Computed values

## Hg₂Ge₂As₃P [C2, no. 5], at 600 K
r2SCAN+rVV10 results
remark: metallic, and in good metals electrons carry most of the heat; the lattice part leaves out scattering by electrons, so may be too high
lattice thermal conductivity within one 100 nm grain (a): 0.47 W/(m K)
lattice thermal conductivity within one 100 nm grain (b): 0.46 W/(m K)
lattice thermal conductivity within one 100 nm grain (c): 0.47 W/(m K)

## In2Te5(I) [Cc], at 300 K
r2SCAN+rVV10 results
lattice thermal conductivity within one 100 nm grain (a): 2.3 W/(m K)
lattice thermal conductivity within one 100 nm grain (b): 0.54 W/(m K)
lattice thermal conductivity within one 100 nm grain (c): 0.33 W/(m K)

## Zn₃ScCa₂ [Cmmm, no. 65]
r2SCAN results
resistivity times mean free path along worst axis: 21.4 ×10⁻¹⁶ Ω m²

## Ba₂P₇Br [P2₁/m, no. 11], (100) slab, top layer Br, then Ba and 2 P
r2SCAN+rVV10 results
calculated gap at face: 1.55 eV

## GaYC [C2/m, no. 12], no spin
vdW-DF-cx results
volume: 15.7 Å³ per atom

## AlKTe₂ [I4/mcm, no. 140], (110) slab
r2SCAN+rVV10 results
remark: may be polar
surface energy: 0.87 J/m²

## AuMnKS₂ [Cmme, no. 67]
r2SCAN+rVV10 shifted to the HSE06 gap results
calculated onset above band gap: 0.21 eV
onset of direct absorption at 10 per μm: 2.79 eV
direct absorption at 589 nm: 0.00 per μm
efficiency of an ideal solar cell 0.5 μm thick by direct absorption: 10.7 %

## C₂H₆AlBr₃Te [Pbcm, no. 57]
r2SCAN+rVV10 results
electron density of states mass: 1.4 m_e
effective density of conduction states at 300 K: 4e+19 per cm³
distance to the next conduction band: 0.00 eV
hole mass: 1.7 m_e
hole density of states mass: 2.8 m_e
effective density of valence states at 300 K: 1.1e+20 per cm³